DFT results

At the DFT (LDA) level, Al2Ta (Cmmm) shows a unit cell volume (12 atoms) of 185.6 Å³.